[r²SCAN] cadmium titanate [No. 33]: self-trapped electron level depth = 0.52 eV, self-trapping energy of the electron polaron = 0.14 eV, energy level below the CBM of an electron self-trapped on Ti = 0.52 eV